DFT results

When a CuSbS2 (100) (Pnma)/Ag2BaSnSe4 (001) (I222) stack is calculated with r²SCAN+rVV10 with HSE06 band edges, the valence offset (film less substrate) is -0.46 eV and the conduction offset (film less substrate) is 0.31 eV.

We ran r²SCAN+rVV10 with dielectric-dependent hybrid r²SCAN band edges on an InGaAs2 (100) (P-4m2) [zincblende (110)]/CuAlTe2 (110) (I-42d) stack (remark: not checked against measurements) and found that its valence offset (film less substrate) is 0.06 eV and its conduction offset (film less substrate) is -1.58 eV.

We ran r²SCAN+rVV10 with HSE06 band edges on a HfPdSn (110) (F-43m)/YPO4 (100) (I41/amd) stack and found that its valence offset (film less substrate) is 4.62 eV and its conduction offset (film less substrate) is -2.67 eV.

When a MgO (100) (Fm-3m)/Bi4Ge3O12 (110) (I-43d) stack is calculated with r²SCAN+rVV10 with HSE06 band edges, the valence offset (film less substrate) is -0.23 eV.

When a ZnSiN2 (010) (Pna21)/ZrO2 (110) (Fm-3m) stack is calculated with r²SCAN+rVV10 with HSE06 band edges, the valence offset (film less substrate) is 1.59 eV and the conduction offset (film less substrate) is 1.48 eV.

We ran r²SCAN+rVV10 with HSE06 band edges on a SrS (100) (Fm-3m)/AlSb (110) (F-43m) stack and found that its valence offset (film less substrate) is -1.80 eV and its conduction offset (film less substrate) is 0.0614 eV.

When Pmc21 AlGaN2(010) [wurtzite (10-10)] on P-421m BaS3(001) is calculated with r²SCAN+rVV10 with HSE06 band edges, the valence offset (film less substrate) is -0.62 eV and the conduction offset (film less substrate) is 1.32 eV.

We ran r²SCAN+rVV10 with HSE06 band edges on a CdS (110) (F-43m)/Te2O5 (001) (P21) stack and found that its valence offset (film less substrate) is 1.83 eV and its conduction offset (film less substrate) is 0.603 eV.

We ran r²SCAN+rVV10 with HSE06 band edges on a La2O2Te (101) (I4/mmm)/SrF2 (111) (Fm-3m) stack and found that its valence offset (film less substrate) is 5.99 eV and its conduction offset (film less substrate) is -0.461 eV.

When a CuInS2 (110) (I-42d)/GaAs (110) (F-43m) stack is calculated with r²SCAN+rVV10 with dielectric-dependent hybrid r²SCAN band edges, the valence offset (film less substrate) is -0.35 eV.

We ran r²SCAN+rVV10 with HSE06 band edges on Fm-3m LaN(100) on P21/c La2SiO5(10-1) and found that its valence offset (film less substrate) is 3.13 eV and its conduction offset (film less substrate) is -2.47 eV.

We ran r²SCAN+rVV10 with HSE06 band edges on a Ge (100) (Fd-3m)/AgCl (100) (Fm-3m) stack and found that its valence offset (film less substrate) is 1.01 eV and its conduction offset (film less substrate) is -0.68 eV.

When a GeO2 (101) (P42/mnm)/MgTiO3 (0001) (R-3) stack is calculated with r²SCAN+rVV10 with HSE06 band edges, the valence offset (film less substrate) is -2.23 eV and the conduction offset (film less substrate) is -3.74 eV.

We ran r²SCAN+rVV10 with HSE06 band edges on a KErS2 (10-14) (R-3m)/AlP (110) (F-43m) stack (remark: 4f levels left out) and found that its valence offset (film less substrate) is -0.40 eV and its conduction offset (film less substrate) is 0.53 eV.

When a RbSmSe2 (10-14) (R-3m)/BaBr2 (001) (Pnma) stack is calculated with r²SCAN+rVV10 with HSE06 band edges (remark: 4f levels left out), the valence offset (film less substrate) is 1.43 eV and the conduction offset (film less substrate) is -1.25 eV.

When P42/mnm SnO2(110) on P63mc CdS(10-10) is calculated with r²SCAN+rVV10 with HSE06 band edges, the valence offset (film less substrate) is -1.53 eV and the conduction offset (film less substrate) is -0.867 eV.

When F-43m GaN(111)A on F-43m BP(111)B, fit 3 is calculated with r²SCAN+rVV10 with dielectric-dependent hybrid r²SCAN band edges (remark: not checked against measurements), the valence offset (film less substrate) is -1.97 eV and the conduction offset (film less substrate) is -0.48 eV.

When F-43m TmNiSb(110) on R-3m Sr2NI(10-14) is calculated with r²SCAN+rVV10 with HSE06 band edges (remark: 4f levels left out), the valence offset (film less substrate) is 1.43 eV and the conduction offset (film less substrate) is -0.988 eV.

We ran r²SCAN+rVV10 with HSE06 band edges on P3121 BeF2(10-10) on Pnma BaSi2O5(100) and found that its valence offset (film less substrate) is -3.07 eV and its conduction offset (film less substrate) is 1.31 eV.

When Fm-3m BaSe(100) on Pa-3 MgTe2(100) is calculated with r²SCAN+rVV10 with HSE06 band edges, the valence offset (film less substrate) is 0.453 eV and the conduction offset (film less substrate) is 1.38 eV.

When a BaTe2 (100) (I4/mcm)/CdSe (10-10) (P63mc) stack is calculated with r²SCAN+rVV10 with HSE06 band edges, the valence offset (film less substrate) is 1.46 eV and the conduction offset (film less substrate) is 1.08 eV.

We ran r²SCAN+rVV10 with HSE06 band edges on a Sr2NI (10-11) (R-3m)/PtS (110) (P42/mmc) stack and found that its valence offset (film less substrate) is -0.334 eV and its conduction offset (film less substrate) is 0.899 eV.

We ran r²SCAN+rVV10 with HSE06 band edges on a Sr4P2O (001) (I4/mmm)/Si (100) (Fd-3m) stack and found that its valence offset (film less substrate) is -0.224 eV and its conduction offset (film less substrate) is 0.566 eV.

We ran r²SCAN+rVV10 with HSE06 band edges on a Si3N4 (10-10) (P63/m)/AlF3 (11-20) (R-3c) stack and found that its valence offset (film less substrate) is 4.46 eV and its conduction offset (film less substrate) is -0.492 eV.